Simulation summary

- tetragonal AcSBr (P4/nmm): DFT (PBEsol) volume of the conventional unit cell 184.3 Å³, number of formula units Z 2
- orthorhombic BeSe2 (Pnnm): r2SCAN-L cell volume V (Z = 2) 107.4 Å³, volume per atom 17.91 Å³
- orthorhombic Li2HgGeS2Te2 (Fmm2): MACE-MPA-0 (machine-learned potential) unit cell volume 874.1 Å³, number of atoms in the cell 32, volume per atom 27.32 Å³
- ZnCo2S4 (Fd-3m): MACE-MPA-0 (machine-learned potential) conventional cell volume 898.3 Å³, number of atoms in the cell 56